{"compound": "orthorhombic ScZrGe4(010) slab", "space_group": "Amm2, orthorhombic", "system": "5.7 Å thick film", "method": "DFT-r2SCAN", "density of states within about 0.2 eV of the Fermi level [states/eV per atom]": 0.709}
{"compound": "cubic ZnCu3S4", "space_group": "P-43m, cubic", "method": "DFT-HSE06", "density of states within about 0.2 eV of the Fermi level [states/eV per atom]": 0.632}
{"compound": "monoclinic InAuAs2", "space_group": "C2/m, monoclinic", "system": "under biaxial strain of -1.6% in the (001) plane", "method": "vdW-DF2", "density of states within about 0.2 eV of the Fermi level [states/eV per atom]": 0.246, "mean Fermi velocity [10⁵ m/s]": 8.422}
{"compound": "tetragonal Ir2Al3", "space_group": "I4/mmm, tetragonal", "method": "vdW-DF-C09", "density of states within about 0.2 eV of the Fermi level [states/eV per atom]": 0.596}
{"compound": "orthorhombic ordered Cd0.4Hg0.6S0.4Te0.6", "space_group": "Imm2, orthorhombic", "system": "external pressure of 4.5 GPa", "method": "DFT-PBEsol", "density of states within about 0.2 eV of the Fermi level [states/eV per atom]": 0.365}
{"compound": "rhombohedral CrHfF6", "space_group": "R-3, rhombohedral", "method": "vdW-DF-cx", "density of states within about 0.2 eV of the Fermi level [states/eV per atom]": 0.527, "spin polarisation near the Fermi level [%]": 100, "largest spin moment on one atom [μB]": 3.675}
{"compound": "hexagonal Zr6PtAl2", "space_group": "P-62m, hexagonal", "method": "DFT-r2SCAN", "density of states within about 0.2 eV of the Fermi level [states/eV per atom]": 0.997}
{"compound": "tetragonal YPdMgGe2", "space_group": "I-4m2, tetragonal", "method": "DFT-r2SCAN", "density of states within about 0.2 eV of the Fermi level [states/eV per atom]": 0.212}